Crystal  Symmetry  Case  Functional  Remark  Result
Zn2SiO4  Pbca  interstitial O  the study of a defect in DD-RSH-CAM (with r2SCAN's lattice and size correction)  -  depth of the defect donor level below the conduction band edge (DD-RSH-CAM functional) 3.98 eV; acceptor charge transition level (CTL) of the defect above E$_{V}$ in DD-RSH-CAM 4.54 eV; DD-RSH-CAM energy separation between the deepest defect level and the nearer of the VBM and CBM 2.76 eV
Rb$_{3}$K$_{4}$NaCl$_{8}$  R-3m, rhombohedral  -  r2SCAN+rVV10  -  basal-plane hole effective mass 3.7 m_e; hole effective mass along c 3.8 m_e
hexagonal C(0001) on a monoclinic Nb$_{2}$O$_{5}$(001) substrate  -  -  r2SCAN+rVV10  this method failed a lab check: work of separation  work per unit area to separate the interface into two free surfaces 0.255 J m-2
Li$_{5}$PaSe$_{5}$  C2/m, monoclinic  -  HSE06  -  calculated VBM–CBM gap 2.4 eV
Sr$_{4}$BiSbTe  I2$_{1}$2$_{1}$2$_{1}$, orthorhombic  -  HSE06  -  calculated smallest valence-to-conduction band separation at the same k-point 1.82 eV
NH4F  P-43m  -  r2SCAN+rVV10  -  mean atoms-in-molecules (AIM) basin volume for N 12.1 Å3; mean atoms-in-molecules (AIM) basin volume for H 2.1 Å3; mean atoms-in-molecules (AIM) basin volume for F 13.7 Å3
Sr$_{2}$Ca(BO$_{3}$)$_{2}$  C2/m, monoclinic  600 K  r2SCAN  -  phononic part of the thermal conductivity 1.7 W m-1 K-1; isotopically pure κ$_{ph}$ 1.7 W m-1 K-1; polycrystalline lattice thermal conductivity (100 nm grain size) 1.5 W m-1 K-1; lattice heat diffusivity 0.59 mm²/s; C$_{V}$ per unit volume 2.88 MJ/(m³ K); heat-capacity-weighted anharmonic linewidth-to-frequency ratio in percent 6.9
ZnMnO$_{2}$  Pmc2$_{1}$, orthorhombic  -  r2SCAN  -  cell volume per atom 12 Å³/atom
Ca4Se3S  P4/mmm  electrons  r2SCAN + SOC  -  thermoelectric power at 600 K and a carrier density of 1e+18 cm⁻³ -587 uV/K; thermoelectric power at 600 K and a carrier density of 1e+19 cm⁻³ -389 uV/K; thermoelectric power at 600 K and a carrier density of 1e+20 cm⁻³ -200 uV/K; thermoelectric power at 600 K and a carrier density of 1e+21 cm⁻³ -64 uV/K
Bi$_{2}$InTe$_{4}$  R-3m, rhombohedral  -  PBEsol + SOC  -  resistivity ρ at 300 K 110 μΩ-cm
Ba$_{3}$Zn$_{8}$Ga$_{3}$  C2/m, monoclinic  -  r2SCAN  -  optical dielectric constant (real part, 633 nm) -1.3; optical dielectric constant (imaginary part, 633 nm) 23
LaIn3S6  P21/m  -  r2SCAN  -  cell volume per atom 23 Å³/atom
SrAl$_{2}$As$_{2}$  R-3m, rhombohedral  -  r2SCAN+rVV10  -  electron effective mass in the ab plane 0.24 m_e; electron mass parallel to the c-axis 1.8 m_e
Ti$_{2}$Sn  P6$_{3}$/mmc, hexagonal  300 K  r2SCAN  -  median speed of the phonons responsible for heat conduction along the hardest heat-flow direction 2.1 km/s; median lifetime of heat-carrying phonons along the direction of lowest thermal conductivity 18 ps
orthorhombic TiSi(001) on a trigonal SnS$_{2}$(0001) substrate  -  -  r2SCAN+rVV10  -  shortest nearest-neighbour distance across the interface 2.17 angstrom; interface dipole -1.48 eV
Al4GeO8  C2/m  -  HSE06  -  electronic dielectric constant 2.98; optical index n 1.73; optical anisotropy Δn 0.061; below-bandgap Fresnel reflectance 0.071; electronic polarisability 12.2 Å³ per formula unit